Calculated properties

r2SCAN run on orthorhombic calcium titanium oxide finished: unit cell volume = 224.3 Å³, number of atoms in the cell = 20
vdW-DF3-opt2 run on GaSiAsSe (space group R3m) finished: unit cell volume (hexagonal axes) = 285.7 Å³, number of formula units Z = 3, volume per atom = 23.81 Å³
r2SCAN+U run on Cu2ZnMnAs2O8 (space group C2/m) finished: unit cell volume (Z = 2) = 318.9 Å³
optB88-vdW run on 3R-zirconium dichloride (space group R3m) finished: unit cell volume (hexagonal axes) = 193.7 Å³, number of atoms in the cell = 9
r2SCAN+rVV10 run on ZrRb3Sb2Te6 (space group C2/m) finished: unit cell volume (24 atoms) = 863.5 Å³, volume per atom = 35.98 Å³
r2SCAN run on SnAg2Ca3 (space group P4/mmm) finished: unit cell volume (Z = 1) = 156.0 Å³
PBE+SOC run on SiGe (space group P63/mmc) finished: unit cell volume = 73.69 Å³, number of formula units Z = 2
PBEsol run on NaP (sodium monophosphide) (space group P4/mmm) finished: unit cell volume = 34.00 Å³, number of atoms in the cell = 2, volume per atom = 17.00 Å³
r2SCAN+rVV10 run on AlInTe2 (space group P6_3mc) finished: unit cell volume = 266.2 Å³, number of formula units Z = 2, volume per atom = 33.27 Å³
PET-OMat-S+D3(BJ) (machine-learned potential) run on β-mercuric sulfide finished: unit cell volume = 207.5 Å³, number of atoms in the cell = 8
r2SCAN run on RuAl7 (space group P-1) finished: unit cell volume = 120.2 Å³, number of atoms in the cell = 8
MS1 run on HgAg2GeS2Se2 (space group C2) finished: unit cell volume = 396.6 Å³, number of atoms in the cell = 16, volume per atom = 24.79 Å³